Calculated properties

At the r2SCAN level, Ag<sub>2</sub>GeSeS<sub>2</sub> (space group Cmc2<sub>1</sub>, no. 36) shows an electron–LO-phonon coupling constant α<sub>e</sub> of 0.345, a conduction-band polaron binding energy of 8.3 meV, an electron polaron effective mass of 0.15 m_0 and an averaged LO-phonon energy E<sub>LO</sub> of 24 meV.

At the r2SCAN level, Ti<sub>3</sub>GaN (space group Cmcm, no. 63) shows a bulk elastic modulus of 167 GPa.

At the r2SCAN level, NbPd<sub>12</sub>Cu<sub>3</sub> (space group P4/mmm, no. 123) shows a V<sub>zz</sub> at the Nb nucleus of -1.19 ×10²¹ V/m², a quadrupole asymmetry parameter for niobium of 0.00, a size of the Nb NMR quadrupolar coupling C<sub>Q</sub> of 9.20 MHz and a highest pure quadrupole resonance frequency of niobium of 1.53 MHz.

At the r2SCAN level, O3-NaScO<sub>2</sub> shows a size of the Sc NMR quadrupolar coupling C<sub>Q</sub> of 13.2 MHz, a highest pure quadrupole resonance frequency of scandium of 2.83 MHz, a V<sub>zz</sub> at the O nucleus of 0.182 ×10²¹ V/m², a quadrupole asymmetry parameter for oxygen of 0.00, a size of the O NMR quadrupolar coupling C<sub>Q</sub> of 0.112 MHz and a highest pure quadrupole resonance frequency of oxygen of 0.034 MHz.